First-principles data

Compound, Symmetry, Case, Theory, Remark, Result, lab value
SrB5C2N3, Cmcm, "neutral N vacancy (V_N), under nitrogen-rich conditions", DFT-r2SCAN, -, formation energy E_f 6.19 eV, -
P63/mmc WS2(0001) on Fm-3m PbSe(111), -, -, r²SCAN+rVV10 with HSE06 band edges, -, valence band offset E_v(WS2) − E_v(PbSe) -1.08 eV, -
CrTaO4 (chromium tantalate), P2/c, -, PBEsol+U, -, ε(0) 20.8, "CrTaO4 (P42/mnm): static permittivity 9.7 (ceramic, at 4 GHz)"
ErBi2O4Cl, P4/mmm, "(001) surface, ending in half a plane of Cl over Bi, from the bulk band edges", DFT-r2SCAN, 4f levels left out, E_vac − E_VBM 6.94 eV, -
Hg4TeSeS2, I-42m, -, r²SCAN+rVV10, -, average volume per atom 28.6 A^3/atom, -
Sr2BiInO6, P21/c, -, DFT-r2SCAN, -, elastic stiffness C46 0.3 GPa, -
ZnCuCsF6, Cm, -, r²SCAN+U, -, maximum atomic magnetic moment μ_max 1.19 μB; magnetization 0.00 T; E(lowest non-FM order) − E(FM) -51 meV per magnetic atom, -
AlCuV2, P21/m, -, DFT-r2SCAN, -, CIELAB lightness L* 79; a* -1; CIELAB yellow-blue coordinate b* -2; chroma C* 2, -